We ran r²SCAN+U on Co2FeSb3O12 [P21212] and found that its largest altermagnetic splitting is 0.14 eV, its mean altermagnetic splitting is 0.023 eV and its lead of the best altermagnetic order over the best other is 0.0 meV per magnetic atom. When NaMn2AsTe [I4mm] is calculated with r²SCAN, the largest altermagnetic splitting is 0.66 eV, the mean altermagnetic splitting is 0.251 eV and the lead of the best altermagnetic order over the best other is 5.7 meV per magnetic atom. We ran r²SCAN+U on Fe2O(PO4) [No. 15] and found that its largest altermagnetic splitting is 0.55 eV, its mean altermagnetic splitting is 0.192 eV and its lead of the best altermagnetic order over the best other is 25.7 meV per magnetic atom. When Mn2CrCl6 [No. 58] is calculated with r²SCAN+U+rVV10, the largest altermagnetic splitting is 0.28 eV, the mean altermagnetic splitting is 0.107 eV and the lead of the best altermagnetic order over the best other is 8.1 meV per magnetic atom. We ran r²SCAN+rVV10 on RbMn2ScTe4 [No. 42] and found that its largest altermagnetic splitting is 0.47 eV, its mean altermagnetic splitting is 0.111 eV and its lead of the best altermagnetic order over the best other is 0.0 meV per magnetic atom. When ZnMn2O4 [I41/amd] is calculated with r²SCAN+U, the largest altermagnetic splitting is 0.29 eV and the mean altermagnetic splitting is 0.073 eV. When BiFeO4 [I41md] is calculated with r²SCAN+U, the largest altermagnetic splitting is 0.49 eV, the mean altermagnetic splitting is 0.090 eV and the lead of the best altermagnetic order over the best other is 33.2 meV per magnetic atom. When NiFeOF3 [P-421m] is calculated with r²SCAN+U, the largest altermagnetic splitting is 0.30 eV, the mean altermagnetic splitting is 0.058 eV and the lead of the best altermagnetic order over the best other is 1.3 meV per magnetic atom. When KCuRuF7 [No. 15] is calculated with r²SCAN, the largest altermagnetic splitting is 0.34 eV, the mean altermagnetic splitting is 0.062 eV and the lead of the best altermagnetic order over the best other is 1.5 meV per magnetic atom. We ran r²SCAN+U on CaCrO3 [No. 62] and found that its largest altermagnetic splitting is 0.14 eV, its mean altermagnetic splitting is 0.014 eV and its lead of the best altermagnetic order over the best other is 0.0 meV per magnetic atom. When calcite-type FeBO3 is calculated with r²SCAN+rVV10, the largest altermagnetic splitting is 0.39 eV, the mean altermagnetic splitting is 0.067 eV and the lead of the best altermagnetic order over the best other is 76.8 meV per magnetic atom. When CrClF2 [No. 141] is calculated with r²SCAN+U, the largest altermagnetic splitting is 0.31 eV, the mean altermagnetic splitting is 0.074 eV and the lead of the best altermagnetic order over the best other is 9.1 meV per magnetic atom.